Computed values

Task: estimate the r2SCAN result for LaHf2Co2 (I4/mmm).
Answer: first-neighbor distance r(Co–Co) 2.32 Å, Hf–Co nearest-neighbor distance 2.61 Å and La–Co nearest-neighbor distance 3.33 Å

Q: What does r2SCAN give for Ti3FeAs2 (P-4m2, #115)?
A: The Ti–Fe nearest-neighbor distance is 2.57 Å and the Ti–As nearest-neighbor distance is 2.59 Å.

Q: What does r2SCAN give for LaSn2 (Cmmm, #65)?
A: The first-neighbor distance r(Sn–Sn) is 2.99 Å and the La–Sn nearest-neighbor distance is 3.30 Å.

Q: What does r2SCAN give for Na2MgRhO4 (P2/m, #10)?
A: The Rh–O nearest-neighbor distance is 2.00 Å, the Mg–O nearest-neighbor distance is 2.08 Å and the Na–O nearest-neighbor distance is 2.31 Å.

Q: What does r²SCAN+rVV10 give for Fr5NpO6 (C2/m)?
A: The Np–O nearest-neighbor distance is 2.02 Å and the Fr–O nearest-neighbor distance is 2.95 Å.

Q: What does r²SCAN+rVV10 give for KCoUTe3 (Cmcm, #63)?
A: The Co–Te nearest-neighbor distance is 2.60 Å, the U–Te nearest-neighbor distance is 3.04 Å and the K–Te nearest-neighbor distance is 3.47 Å.

Task: estimate the r2SCAN result for ZrRh7 (Fm-3m, #225).
Answer: first-neighbor distance r(Rh–Rh) 2.73 Å and Zr–Rh nearest-neighbor distance 2.73 Å

Q: What does r2SCAN give for Ba3Lu2IrO9 (P-3m1)?
A: The Ir–O nearest-neighbor distance is 1.94 Å, the Lu–O nearest-neighbor distance is 2.11 Å and the Ba–O nearest-neighbor distance is 2.90 Å.

Q: What does r²SCAN+rVV10 give for Ba3Pt (Cmcm, #63)?
A: The Ba–Pt nearest-neighbor distance is 3.09 Å.

Q: What does r²SCAN+U give for Pb2CdNpO6 (P21/c)?
A: The Np–O nearest-neighbor distance is 1.98 Å, the Cd–O nearest-neighbor distance is 2.28 Å and the Pb–O nearest-neighbor distance is 2.40 Å.

Q: What does r2SCAN give for K2NaCdF6 (P21/c)?
A: The Cd–F nearest-neighbor distance is 2.12 Å, the Na–F nearest-neighbor distance is 2.23 Å and the K–F nearest-neighbor distance is 2.68 Å.

Task: estimate the r²SCAN+U result for PbNi2GeO6 (R3).
Answer: Ge–O nearest-neighbor distance 1.87 Å, Ni–O nearest-neighbor distance 2.01 Å and Pb–O nearest-neighbor distance 2.11 Å

Task: estimate the r²SCAN+rVV10 result for LaCo (R-3m, #166).
Answer: first-neighbor distance r(Co–Co) 2.31 Å and La–Co nearest-neighbor distance 3.06 Å

Task: estimate the r²SCAN+U result for Na2Mn3Cl8 (C2/m).
Answer: Mn–Cl nearest-neighbor distance 2.50 Å and Na–Cl nearest-neighbor distance 2.78 Å

Q: What does r2SCAN give for Pd2Pt2Au3 (C2/m, #12)?
A: The first-neighbor distance r(Pd–Pd) is 2.76 Å, the first-neighbor distance r(Pt–Pt) is 2.79 Å and the first-neighbor distance r(Au–Au) is 2.80 Å.

Q: What does r²SCAN+U give for alluaudite-like AgNi3(HPO4)2(PO4)?
A: The H–O nearest-neighbor distance is 1.05 Å, the P–O nearest-neighbor distance is 1.53 Å, the Ni–O nearest-neighbor distance is 2.04 Å and the Ag–O nearest-neighbor distance is 2.37 Å.

Task: estimate the r2SCAN result for Rb2K3WO6 (C2/m, #12).
Answer: W–O nearest-neighbor distance 1.93 Å, K–O nearest-neighbor distance 2.62 Å and Rb–O nearest-neighbor distance 2.79 Å

Q: What does r²SCAN+rVV10 give for AgMg2SnSe4 (I-42m, #121)?
A: The Mg–Se nearest-neighbor distance is 2.58 Å, the Ag–Se nearest-neighbor distance is 2.64 Å and the Sn–Se nearest-neighbor distance is 2.71 Å.

Task: estimate the r²SCAN+U result for Cs2LiV3F12 (R-3).
Answer: V–F nearest-neighbor distance 1.88 Å, Li–F nearest-neighbor distance 2.04 Å and Cs–F nearest-neighbor distance 3.12 Å

Task: estimate the r2SCAN result for KNaThF6 (P-3, #147).
Answer: Na–F nearest-neighbor distance 2.26 Å, Th–F nearest-neighbor distance 2.28 Å and K–F nearest-neighbor distance 2.67 Å

Q: What does r2SCAN give for Hf5Sn3O (P6_3/mcm, #193)?
A: The Hf–O nearest-neighbor distance is 2.41 Å, the first-neighbor distance r(Hf–Hf) is 2.84 Å and the Hf–Sn nearest-neighbor distance is 2.91 Å.

Task: estimate the r²SCAN+rVV10 result for CuI3 (P-1).
Answer: Cu–I nearest-neighbor distance 2.60 Å

Q: What does r2SCAN give for SmCd2 (P6/mmm, #191)?
A: The first-neighbor distance r(Cd–Cd) is 2.86 Å and the Sm–Cd nearest-neighbor distance is 3.36 Å.

Task: estimate the r2SCAN result for ScZr2Pt (Immm).
Answer: Zr–Pt nearest-neighbor distance 2.86 Å and Sc–Pt nearest-neighbor distance 2.93 Å

Q: What does r2SCAN give for Ba3Mg2In4 (C2/m, #12)?
A: The Mg–In nearest-neighbor distance is 2.97 Å, the Ba–Mg nearest-neighbor distance is 3.62 Å and the Ba–In nearest-neighbor distance is 3.63 Å.

Task: estimate the r²SCAN+rVV10 result for C14H20N6O8S2Zn (P-1).
Answer: O–H nearest-neighbor distance 0.98 Å, C–H nearest-neighbor distance 1.08 Å, C–N nearest-neighbor distance 1.30 Å, C–O nearest-neighbor distance 1.35 Å, first-neighbor distance r(C–C) 1.38 Å and C–S nearest-neighbor distance 1.68 Å

Q: What does r²SCAN+U give for Sr6MgMo3O14 (P1)?
A: The Mo–O nearest-neighbor distance is 1.87 Å, the Mg–O nearest-neighbor distance is 2.00 Å and the Sr–O nearest-neighbor distance is 2.32 Å.

Task: estimate the r2SCAN result for Ca2MnPt4Si3 (P-4m2, #115).
Answer: Pt–Si nearest-neighbor distance 2.35 Å, Mn–Pt nearest-neighbor distance 2.51 Å and Ca–Pt nearest-neighbor distance 3.19 Å

Task: estimate the r²SCAN+rVV10 result for ordered MgTe0.8Se0.2 (P3m1, #156).
Answer: Mg–Se nearest-neighbor distance 2.56 Å and Mg–Te nearest-neighbor distance 2.77 Å

Task: estimate the r2SCAN result for Sc2Rh4ZnIn (R-3m, #166).
Answer: Sc–Rh nearest-neighbor distance 2.63 Å, Rh–Zn nearest-neighbor distance 2.68 Å and Rh–In nearest-neighbor distance 2.74 Å

Task: estimate the r²SCAN+U result for CaCoAs2O7 (P2_1/c, #14).
Answer: As–O nearest-neighbor distance 1.67 Å, Co–O nearest-neighbor distance 2.01 Å and Ca–O nearest-neighbor distance 2.35 Å

Q: What does r2SCAN give for CaTe3O8 (C2/c, #15)?
A: The Te–O nearest-neighbor distance is 1.89 Å and the Ca–O nearest-neighbor distance is 2.37 Å.